formula, space group, case, theory, POP share of the total electron scattering rate at 600 K (pure crystal) [%], inverse electron lifetime due to polar phonons in the impurity-free crystal at 600 K [per ps], "σ (AMSET, ne = 10¹⁹ cm⁻³, T = 600 K) [S/cm]", electron DP constant [eV], ε∞ (AMSET input)
cubic BiRhSe, P2_13, "temperature: 600, carriers: electrons, doping: 19", r2SCAN, 85, 27.5, 162, 3.2, 26.8